{"compound": "Mn3As", "space_group": "P6322", "method": "rMS-RPBEl", "remark": "not the ground state", "unit-cell volume (Z = 2) [Å³]": 116.7}